Formula, Space group, Method, Vibrational free energy (50 K) [meV/atom], Vibrational free energy (100 K) [meV/atom], Vibrational free energy (200 K) [meV/atom], Vibrational free energy (298 K) [meV/atom], Vibrational free energy (600 K) [meV/atom], Vibrational free energy (1000 K) [meV/atom]
As2CaSrZn, Cmc2_1, r2SCAN+rVV10, 27, 22, 1, -32, -175, -425
RbAgTe, P63/mmc, r2SCAN+rVV10, 13, 4, -31, -77, -265, -574
ordered Mg0.75Hg0.25Se, Pmn2_1, r2SCAN+rVV10, 30, 25, 2, -31, -175, -425
H6Mg7O14Si2, P6_3, r2SCAN, 131, 130, 126, 116, 57, -70
hexagonal barium monoaluminate, P6_3, r2SCAN, 77, 75, 64, 47, -39, -206
ClMoO4Sm, C2/m, r2SCAN, 61, 58, 44, 22, -84, -279
IrNi8, I4/mmm, r2SCAN, 37, 35, 21, -4, -120, -334
KMnNaO2, Cccm, r2SCAN+U, 45, 42, 28, 4, -108, -315
MgMnMo2N4, P2/c, r2SCAN, 77, 77, 71, 59, -11, -158
Fe3Ni4, Immm, r2SCAN, 38, 36, 22, -2, -117, -330
La2Ti2O7, P21, r2SCAN, 63, 61, 51, 34, -56, -231
potassium tetrahydridozincate, Pnma, r2SCAN, 102, 100, 87, 67, -22, -190
BaFe2P2, I4/mmm, r2SCAN, 38, 35, 19, -8, -130, -350
Ca3HfN6Zr2, C2/m, r2SCAN, 62, 61, 53, 37, -49, -219
As2PSb, Pm, r2SCAN+rVV10, 30, 24, 2, -31, -175, -425
FK5O16Pr4Si4, I-4, r2SCAN, 69, 67, 57, 39, -52, -227